When melt-quenched amorphous Te48Ge37Se15 is calculated with DFT-r2SCAN (remark: a learned potential made the glass), the low-frequency dielectric constant is 22.562.
We ran DFT-r2SCAN on smirnite (Bi2O2(TeO3)) and found that its refractive index for light polarized along the a axis is 2.240, its refractive index for light polarized along the b axis is 2.266 and its n (E ∥ c) is 2.305. Measurements on it find a refractive index of 2.46 (smirnite, at 589 nm, greatest principal value) and a refractive index of 2.35 (smirnite, at 589 nm, least principal value).
When NbWTiC3 in Amm2 is calculated with DFT-PBEsol (remark: doubtful), the room-temperature resistivity is 88.8 μΩ·cm.
When a substitutional Mg impurity at the Al site in Cu2InAlS4 in I-4 (in the growth regime where the defect forms most readily) is calculated with r²SCAN with HSE06 band edges, the formation energy (E_F = E_g/2) is 0.22 eV.
When Cs2MnI2Br4 in I4/mmm is calculated with r²SCAN+U+rVV10, the main component V_zz of the EFG tensor at Cs is 2.94 ×10²¹ V/m², the EFG asymmetry parameter η at the Cs site is 0.00, the size of the Cs NMR quadrupolar coupling C_Q is 0.244 MHz, the highest NQR transition frequency for Cs is 0.052 MHz, the main component V_zz of the EFG tensor at Mn is 3.59 ×10²¹ V/m² and the EFG asymmetry parameter η at the Mn site is 0.00.
We ran DFT-r2SCAN on Zr2TiNiPd3As4 in Pm and found that its avg. Bader vol. (Zr) is 13.8 Å³, its avg. Bader vol. (Ti) is 10.5 Å³, its avg. Bader vol. (Ni) is 13.3 Å³, its avg. Bader vol. (Pd) is 18.2 Å³ and its avg. Bader vol. (As) is 20.6 Å³.
When chalcopyrite BeSiAs2 is calculated with r²SCAN+rVV10, the modulus of rigidity (G) is 64 GPa and the modulus of elasticity is 154 GPa.
When KNaAgBr3 in P21/m is calculated with r²SCAN+rVV10, the nearest-neighbour Ag–Br distance is 2.66 angstrom, the nearest-neighbour Na–Br distance is 2.88 angstrom and the nearest-neighbour K–Br distance is 3.19 angstrom.